Au8AlGe2 (gold aluminum germanide) in Immm, #71 by r2SCAN -> states at Fermi level with spin-orbit coupling 0.28 per eV per atom
PtCuZnAl in F-43m by r2SCAN -> states at Fermi level with spin-orbit coupling 0.27 per eV per atom, cohesive energy with spin-orbit coupling 4.07 eV/atom
ZrTiIr intermetallic in Imma, #74 by r2SCAN -> states at Fermi level with spin-orbit coupling 0.76 per eV per atom, cohesive energy with spin-orbit coupling 6.38 eV/atom
MnAg3Au6 intermetallic in P-1, #2 by r2SCAN -> states at Fermi level with spin-orbit coupling 0.29 per eV per atom
Hf6RhAs2 (hafnium rhodium arsenide) in P-62m, #189 by r2SCAN -> states at Fermi level with spin-orbit coupling 0.54 per eV per atom
Y3PdTe2 (yttrium palladium telluride) in C2/m, #12 by r²SCAN+rVV10 -> states at Fermi level with spin-orbit coupling 0.56 per eV per atom
La6CoPd2Pt intermetallic in P2_1/c, #14 by r2SCAN -> states at Fermi level with spin-orbit coupling 0.86 per eV per atom
LaY2MgAu4 in R-3m by r2SCAN -> states at Fermi level with spin-orbit coupling 0.63 per eV per atom
TcIr in P-6m2 by r2SCAN -> states at Fermi level with spin-orbit coupling 0.71 per eV per atom
La2Rh3AuAs4 in P-4m2 by r2SCAN -> states at Fermi level with spin-orbit coupling 0.48 per eV per atom
Ti2TaB in Cmcm by r2SCAN -> states at Fermi level with spin-orbit coupling 0.85 per eV per atom, cohesive energy with spin-orbit coupling 6.12 eV/atom
Zr2PdPt3Si4 (zirconium palladium platinum silicide) in P-4m2, #115 by r2SCAN -> states at Fermi level with spin-orbit coupling 0.34 per eV per atom